Ca3 Ga1 N3 (space group Cmcm, No. 63), at 600 K by r2SCAN meta-GGA => κL 2.8 W/mK, phonon thermal conductivity of the isotopically pure crystal 2.8 W/mK, κ_lat (grain size 100 nm) 2.3 W/mK, lattice thermal diffusivity αL 1.1 mm²/s, constant-volume heat capacity 2.48 MJ/(m³ K), heat-capacity-weighted anharmonic phonon linewidth as a percentage of frequency 4.9